DFT results

[PET-OMat-S (machine-learned potential)] Cs2RuClBr5 in I4mm, tetragonal: conventional cell volume = 652.6 Å³, number of formula units Z = 2